Simulation summary

- ZnRh2Mn [Fm-3m]: r²SCAN largest spin moment within a sphere 3.74 μB
- In3Sc4 [R-3]: r²SCAN largest spin moment within a sphere 0.70 μB
- VPd5Cu2 [Pbam]: r²SCAN largest spin moment within a sphere 1.54 μB, best other order less best altermagnet -4.5 meV per magnetic atom
- Ti4VSiSb2 [I4/mcm]: r²SCAN largest spin moment within a sphere 1.41 μB
- ZrBe [Cmcm]: r²SCAN largest spin moment within a sphere 0.20 μB
- TaV5S2 [Immm]: r²SCAN largest spin moment within a sphere 0.35 μB
- Hg2CsF8 [Immm]: r²SCAN largest spin moment within a sphere 0.15 μB
- RhCeSi2 [Cmcm]: r²SCAN largest spin moment within a sphere 0.75 μB
- NaV3P3O12 [Ima2]: r2SCAN+U largest spin moment within a sphere 1.85 μB, mean spin splitting in the top 1 eV of filled states 0.003 eV, mean spin splitting in the bottom 1 eV of empty states 0.009 eV, best other order less best altermagnet 0.6 meV per magnetic atom
- Rb2KAgF6 [I4/m]: r²SCAN largest spin moment within a sphere 0.97 μB
- In2Ba13 [P-1]: r²SCAN largest spin moment within a sphere 0.19 μB
- Gd3NbO7 [Pc]: r²SCAN largest spin moment within a sphere 6.86 μB, mean spin splitting in the top 1 eV of filled states 0.022 eV, mean spin splitting in the bottom 1 eV of empty states 0.008 eV, best other order less best altermagnet 0.0 meV per magnetic atom
- MoTi3Sr4O12 [C2/m]: r2SCAN+U largest spin moment within a sphere 1.00 μB
- Ir2CoHf3 [Cmmm]: r²SCAN largest spin moment within a sphere 1.66 μB
- Ti6Ga2Al [P-62m]: r²SCAN largest spin moment within a sphere 0.71 μB
- MnBiAgCl6 [P-31c]: r2SCAN+U+rVV10 largest spin moment within a sphere 4.49 μB
- K2Mn3S4 [P2/c]: r²SCAN largest spin moment within a sphere 4.08 μB
- MnLiP3O9 [P2_12_12_1]: r2SCAN+U largest spin moment within a sphere 4.28 μB, mean spin splitting in the top 1 eV of filled states 0.001 eV, mean spin splitting in the bottom 1 eV of empty states 0.004 eV, best other order less best altermagnet 0.0 meV per magnetic atom
- Pt3Ni2Mn3 [Immm]: r²SCAN largest spin moment within a sphere 4.02 μB
- V3Al [P4/mmm]: r²SCAN largest spin moment within a sphere 1.54 μB
- LiYbC2O6 [C2/c]: r²SCAN largest spin moment within a sphere 0.88 μB
- GaCuFrF6 [Imma]: r²SCAN largest spin moment within a sphere 0.77 μB, mean spin splitting in the top 1 eV of filled states 0.011 eV, mean spin splitting in the bottom 1 eV of empty states 0.010 eV, best other order less best altermagnet -0.2 meV per magnetic atom
- TcHgCs2Cl6 [R-3m]: r2SCAN+rVV10 largest spin moment within a sphere 2.09 μB
- Pt9VMg2 [P4/mmm]: r²SCAN largest spin moment within a sphere 1.09 μB